Calculated properties

formula	symmetry	functional	remark	net moment [μB per formula unit]
copper iron selenide	P-42m, No. 111	revPBE	in its own antiferromagnetic order	0.00
W2CuGa2Al3	P-4m2, No. 115	revTPSS	-	0.00
In7V8WO32	C2/m, No. 12	r2SCAN	the magnetic order is undecided	3.00
L12 Ni3In	-	HSE06	-	1.46
Ti3ZnC2	P63/mmc	r2SCAN	-	0.00
WTi3O8	Cmmm, No. 65	PBE	another spin order may be lower	0.75
iron diselenide	P-3m1, No. 164	LDA	not the ground state	1.33
Nb3Fe8Pt	P3m1, No. 156	r2SCAN	-	17.51